Simulation summary

crystal; method; formation energy [eV/atom]; lab value
zinc-blende boron monophosphide; DFT-r2SCAN; -0.5; formation enthalpy -27.6 kcal/mol (cubic, 298 K)